compound  space group  theory  remark  total spin moment per formula unit [μB]
arsenopyrite-type OsAsS  -  DFT (PBEsol)  -  0.00
Y2PdMn3Sn4  P-4m2  HSE12  another spin order may be lower  13.62
ScZrAl2  Amm2  DFT (r2SCAN)  the magnetic order is undecided  0.00
W2Be10C7  R-3m  r2SCAN+rVV10  -  0.00
half-Heusler LiCaP  -  DFT (r2SCAN)  -  0.00
Mn4P3  C2/m  DFT (r2SCAN)  other calculations of this phase find no net moment  11.09
Nb3Ag  Pm-3n  DFT (r2SCAN)  the magnetic order is undecided  0.71
Mg(OH)Br  P-3m1  r2SCAN+rVV10  -  0.00